Computed values

pyrochlore La₂Hf₂O₇ was studied in HSE06, where its unit-cell volume (88 atoms) equals 1247 Å³ and its volume per atom equals 14.17 Å³.
Within MACE-MPA-0 (machine-learned potential), YbGaO₃ (Pnma) is found to have a unit-cell volume (20 atoms) of 226.0 Å³ and a volume per atom of 11.30 Å³.